{"formula": "AlB2-type TaB2", "sg": "P6/mmm", "case": "dilute Sr solute on Ta's site", "xc": "r2SCAN", "heat of solution at saturation [eV]": 2.76, "change of volume [Å³ per solute atom]": 9.3, "strongest binding with a neighbouring vacancy [eV]": -0.53}
{"formula": "Mg2SnSiN4", "sg": "I-42m", "xc": "r2SCAN", "rms displacement at 298 K (Mg, c) [Å]": 0.066, "rms displacement at 298 K (Mg, perpendicular to c) [Å]": 0.070, "rms displacement at 298 K (Sn, c) [Å]": 0.062, "rms displacement at 298 K (Sn, perpendicular to c) [Å]": 0.059, "rms displacement at 298 K (Si, c) [Å]": 0.057, "rms displacement at 298 K (Si, perpendicular to c) [Å]": 0.056}
{"formula": "Ca3Ga2Ge4", "sg": "C2/m", "xc": "r2SCAN", "states at the Fermi level per eV per atom of its element (Ca 3d)": 0.062, "states at the Fermi level per eV per atom of its element (Ga 4s)": 0.029, "states at the Fermi level per eV per atom of its element (Ga 4p)": 0.032, "states at the Fermi level per eV per atom of its element (Ge 4s)": 0.011, "states at the Fermi level per eV per atom of its element (Ge 4p)": 0.076}
{"formula": "Rb2K2Ag2AsP", "sg": "Pm", "xc": "PBEsol", "remark": "doubtful", "mean electronic relative permittivity": 6.826, "long-wavelength refractive index (mean over directions)": 2.613}
{"formula": "CsPb(CO3)F", "sg": "P-6m2", "case": "CB electrons", "xc": "r2SCAN + SOC", "Seebeck coefficient at 600 K (doping 1e+18 per cm³) [μV/K]": -631, "Seebeck coefficient at 600 K (doping 1e+19 per cm³) [μV/K]": -434, "Seebeck coefficient at 600 K (doping 1e+20 per cm³) [μV/K]": -243, "Seebeck coefficient at 600 K (doping 1e+21 per cm³) [μV/K]": -99}
{"formula": "Mn2CoGa", "sg": "F-43m", "case": "+2.4% biaxial strain in the (111) plane", "xc": "PBEsol", "remark": "doubtful; without LO-TO splitting", "highest zone-center phonon frequency [cm-1]": 290}
{"formula": "β-pyrochlore RbOs2O6", "xc": "r2SCAN", "mean Bader charge (Rb) [e]": 0.92, "mean Bader charge (Os) [e]": 2.52, "mean Bader charge (O) [e]": -0.99}
{"formula": "C12H10Ho2O16", "sg": "P-1", "xc": "r2SCAN+rVV10 shifted to the HSE06 gap", "refractive index at long wavelengths": 1.73, "electronic permittivity": 2.99, "refractive index at 589 nm": 1.76, "birefringence at long wavelengths": 0.192, "birefringence at 589 nm": 0.217, "Abbe number": 31}
{"formula": "Cr2VSe4", "sg": "C2/m", "xc": "r2SCAN", "highest phonon frequency [cm-1]": 289, "highest longitudinal phonon frequency at gamma [cm-1]": 288, "mean phonon frequency [cm-1]": 181, "Debye temperature of the mean phonon frequency [K]": 347, "widest phonon gap [cm-1]": 0, "zero point energy [meV/atom]": 33.6}
{"formula": "Y2IrAg", "sg": "Fm-3m", "xc": "r2SCAN", "volume [Å³/atom]": 21.5}
{"formula": "SrCu6Si4", "sg": "P-6m2", "xc": "r2SCAN", "states at the Fermi level per eV per atom of its element (Sr 4d)": 0.27, "states at the Fermi level per eV per atom of its element (Cu 3d)": 0.13, "states at the Fermi level per eV per atom of its element (Si 3p)": 0.44}
{"formula": "Ce3PuO8", "sg": "R-3m", "xc": "r2SCAN+U", "sizes of spin moments (with spin-orbit coupling, Pu) [μB]": 3.49, "net spin moment (with spin-orbit coupling) [μB per formula unit]": 3.85}
{"formula": "NaTbO2", "sg": "I41/amd", "xc": "r2SCAN", "strongest infrared line [cm-1]": 310, "strongest infrared line's intensity [km/mol]": 1490, "total infrared intensity [km/mol]": 2705, "highest polar longitudinal frequency [cm-1]": 577}
{"formula": "Ca(H2PO2)2", "sg": "C2/c", "xc": "r2SCAN+rVV10", "energy above hull [meV/atom]": 52, "cohesive energy [eV/atom]": 4.37, "density [g/cm³]": 2.10, "experiment": "density 2.02 g/cm³ (monoclinic)"}
{"formula": "Ag2BiSbTe4", "sg": "I-4m2", "case": "121Sb Mössbauer spectrum", "xc": "r2SCAN+rVV10", "isomer shift against InSb (Sb) [mm/s]": -4.81, "quadrupole coupling (Sb) [mm/s]": -2.86, "field gradient Vzz (Sb) [×10²¹ V/m²]": 6.53, "field gradient's asymmetry (Sb)": 0.00}
{"formula": "Li2W2O7", "sg": "P-1", "case": "Mg on Li's site, site 2i at 0.14 0.5 0.77", "xc": "r2SCAN with HSE06 band edges", "remark": "further charges may be stable", "unpaired electrons (charge +1)": 0.00, "unpaired electrons (charge 0)": 1}
{"formula": "Au7P10I", "sg": "P-31m", "xc": "r2SCAN", "field gradient Vzz (I) [×10²¹ V/m²]": 13.7, "field gradient's asymmetry (I)": 0.00, "quadrupole coupling size (I) [MHz]": 228, "highest NQR line (I) [MHz]": 68.3}
{"formula": "MgV3O8", "sg": "C2/c", "xc": "r2SCAN+U and HSE06", "static dielectric constant": 10.7}
{"formula": "TlV5S8", "sg": "Cm", "xc": "r2SCAN and PBEsol+U", "electronic permittivity": 21.3, "ionic permittivity": 8.60, "refractive index": 4.61, "birefringence": 2.321, "reflectance below the gap": 0.414, "electronic polarisability [Å³ per formula unit]": 53.3}
{"formula": "Y5Bi4Se", "sg": "I4/m", "xc": "r2SCAN+rVV10", "mean Bader basin volume (Y) [Å³]": 17.2, "mean Bader basin volume (Bi) [Å³]": 43.8, "mean Bader basin volume (Se) [Å³]": 35.5}
{"formula": "Sc2Pt3Si2", "sg": "Pbam", "case": "CB electrons", "xc": "HSE06 + SOC", "Seebeck coefficient at 300 K (doping 1e+18 per cm³) [μV/K]": 16, "Seebeck coefficient at 300 K (doping 1e+19 per cm³) [μV/K]": 16, "Seebeck coefficient at 300 K (doping 1e+20 per cm³) [μV/K]": 15, "Seebeck coefficient at 300 K (doping 1e+21 per cm³) [μV/K]": -9}
{"formula": "V2O5", "sg": "Pnma", "case": "at 300 K", "xc": "r2SCAN+rVV10", "cubic forces at classical thermal displacements percent of harmonic": 15, "four phonon percent of heat carrying phonons scattering": 19, "tunnelling percent of conductivity": 10}
{"formula": "TiAl2", "sg": "Cmcm", "xc": "r2SCAN", "electron-phonon coupling constant λ": 0.469, "electrons' mean free path at 300 K [nm]": 4.856}
{"formula": "CaCu5-type SrCu5", "xc": "r2SCAN", "states at the Fermi level per eV per atom of its element (Sr 4d)": 0.80, "states at the Fermi level per eV per atom of its element (Cu 3d)": 0.12}